Compound, Symmetry, Theory, Result
Na3Sc2InSe6, C2/m, r2SCAN, mean Bader charge (Na) 0.86 e; mean Bader charge (Sc) 1.83 e; mean Bader charge (In) 1.29 e; mean Bader charge (Se) -1.26 e
ZrTi2Ta, "P4/mmm, No. 123", r2SCAN, mean Bader charge (Zr) 0.23 e; mean Bader charge (Ti) 0.51 e; mean Bader charge (Ta) -1.25 e
BaUPO2, Cmcm, r2SCAN, mean Bader charge (Ba) 1.56 e; mean Bader charge (U) 2.33 e; mean Bader charge (P) -1.53 e; mean Bader charge (O) -1.18 e
CaLaPt2P2, "P-3m1, No. 164", r2SCAN, mean Bader charge (Ca) 1.47 e; mean Bader charge (La) 1.71 e; mean Bader charge (Pt) -0.92 e; mean Bader charge (P) -0.67 e